Simulation summary

According to r2SCAN, Y4Ni4Bi3Sb5 [P-4m2] has a mean interband ε2 from 800 to 2500 nm of 34.
At the r2SCAN level, the (10-12) surface of V4AlC3 MAX phase [P63/mmc] shows a work function of 3.80 eV.